Q: What does vdW-DF-C09 give for tetragonal LaAuZn2Sn in #107?
A: The volume of the conventional unit cell (Z = 2) is 215.9 Å³ and the volume per atom is 21.59 Å³.

Task: estimate the r2SCAN+D3(BJ) result for orthorhombic carbon disulfide in #60.
Answer: volume of the conventional unit cell (Z = 4) 316.2 Å³

Task: estimate the DFT-r2SCAN result for rhombohedral Mg3Be2Zr2N6 in #166.
Answer: volume of the conventional unit cell (hexagonal axes) 392.3 Å³, number of formula units Z 3 and volume per atom 10.06 Å³

Task: estimate the DFT-r2SCAN result for monoclinic YZr3N5 in #8.
Answer: volume of the conventional unit cell 250.6 Å³ and number of formula units Z 2

Q: What does EAM (force field) give for hexagonal CuAg3 in #187?
A: The volume of the conventional unit cell is 64.33 Å³ and the number of atoms in the cell is 4.

Q: What does r2SCAN+rVV10 give for rhombohedral ordered Zr0.25Ti0.75S2 in #166?
A: The volume of the conventional unit cell (hexagonal axes) is 731.9 Å³, the number of atoms in the cell is 36 and the volume per atom is 20.33 Å³.

Task: estimate the DFT-r2SCAN result for orthorhombic CaGaF5 in #71.
Answer: volume of the conventional unit cell 201.5 Å³ and number of formula units Z 2

Task: estimate the MACE-MPA-0 (machine-learned potential) result for NbCrCSi in P4/mmm.
Answer: volume of the conventional unit cell (4 atoms) 49.84 Å³ and volume per atom 12.46 Å³